Q: What does r²SCAN+D3 give for amorphous As<sub>40</sub>Sb<sub>12</sub>S<sub>48</sub> (at.%) (remark: a learned potential made the glass)?
A: The calculated bandgap energy with band tails omitted is 1.749 eV.

Q: What does HSE06 hybrid DFT give for amorphous Ge34Si10Se39.2Te16.8 (remark: a learned potential made the glass)?
A: The calculated bandgap energy with band tails omitted is 1.785 eV.